Simulation summary

* orthorhombic Pd4Au2Hg2Sb (0 6 1) surface (Cmmm, no. 65): DFT (r2SCAN) electron work function 4.5 eV
* orthorhombic In3SbTe2 (1 0 0) surface (Immm, no. 71), 8.6 Å thick layer: SCAN+rVV10 electron work function 4.6 eV
* tetragonal NbRhPtCu (1 0 0) surface (I-4m2, no. 119), 5.9 Å thick layer: hybrid DFT (HSE06) electron work function 4.6 eV
* L12 Ni3Ge (1 1 0) surface: r²SCAN+rVV10 electron work function 4.8 eV
* orthorhombic Ti4Al (1 0 3) surface (Imma, no. 74): DFT (PBEsol) electron work function 3.9 eV
* hexagonal MnCo3 (10-11) surface (P-6m2, no. 187), Mn-terminated, with Co beneath: DFT (r2SCAN) electron work function 4.1 eV
* MgPtNbO6 (P42nm), (001) surface, ending in PtO2 over NbO2: DFT (r2SCAN) electron work function 5.3 eV
* rhombohedral Au2CuZn4 (0001) surface (R-3m, no. 166), 6.8 Å thick layer: DFT (r2SCAN) electron work function 4.0 eV